{"compound": "CdGaPSe", "space_group": "R3m", "method": "PET-OMat-S (machine-learned potential)", "volume of the conventional unit cell (hexagonal axes) [Å³]": 298.1, "number of atoms in the cell": 12, "volume per atom [Å³]": 24.84}
{"compound": "Y2CSe", "space_group": "R3m", "method": "DFT (r2SCAN)", "volume of the conventional unit cell (hexagonal axes) [Å³]": 243.5, "number of formula units Z": 3}
{"compound": "ZrNi2P2", "space_group": "P-3m1", "method": "r2SCAN+rVV10", "volume of the conventional unit cell (Z = 1) [Å³]": 71.00, "volume per atom [Å³]": 14.20}
{"compound": "Ni2NbSn", "space_group": "Fm-3m", "method": "revPBE+D3", "volume of the conventional unit cell (Z = 4) [Å³]": 226.7, "volume per atom [Å³]": 14.17}
{"compound": "Zn2Si", "space_group": "R-3m", "method": "MACE-MPA-0 (machine-learned potential)", "volume of the conventional unit cell (hexagonal axes, 18 atoms) [Å³]": 302.0}
{"compound": "In3Al2SbS6", "space_group": "C2/m", "method": "PET-MAD-S 1.6 (machine-learned potential)", "volume of the conventional unit cell [Å³]": 527.2, "number of atoms in the cell": 24, "volume per atom [Å³]": 21.97}
{"compound": "SrFe2O4", "space_group": "Cmcm", "method": "r2SCAN+U", "volume of the conventional unit cell [Å³]": 320.9, "number of formula units Z": 4}
{"compound": "K2MgNpSe4", "space_group": "P2/m", "method": "r2SCAN+rVV10", "volume of the conventional unit cell (8 atoms) [Å³]": 220.8}
{"compound": "Si3C", "space_group": "R3m", "method": "Tersoff (force field)", "volume of the conventional unit cell (hexagonal axes) [Å³]": 173.1, "number of atoms in the cell": 12}
{"compound": "NaZnCO3F", "space_group": "P-6m2", "method": "vdW-DF-cx", "volume of the conventional unit cell [Å³]": 79.81, "number of atoms in the cell": 7}
{"compound": "paracelsian-type SrGa2Si2O8", "method": "DFT (r2SCAN)", "volume of the conventional unit cell [Å³]": 720.2, "number of formula units Z": 4, "volume per atom [Å³]": 13.85}
{"compound": "WMoSe2Te2", "space_group": "P-6m2", "method": "r2SCAN+D3(BJ)", "volume of the conventional unit cell [Å³]": 137.0, "number of formula units Z": 1}
{"compound": "InGaAl2Sb2As2", "space_group": "Cm", "method": "DFT (LDA)", "volume of the conventional unit cell [Å³]": 427.0, "number of atoms in the cell": 16}
{"compound": "NiPd3Co4", "space_group": "C222", "method": "optPBE-vdW", "volume of the conventional unit cell (Z = 2) [Å³]": 205.7}
{"compound": "GaAlP2", "space_group": "R-3m", "method": "SG4", "volume of the conventional unit cell (hexagonal axes, 24 atoms) [Å³]": 489.7}
{"compound": "Na2LiAs", "space_group": "F-43m", "method": "DFT (r2SCAN)", "volume of the conventional unit cell (Z = 4) [Å³]": 309.1}